Compound & Theory & Specific interface energy γ$_{i}$ [J m⁻²] \\
\hline
tungsten disilicide/cadmium sulfide (10$\bar{1}$0) interface & r2SCAN meta-GGA & 1.65 \\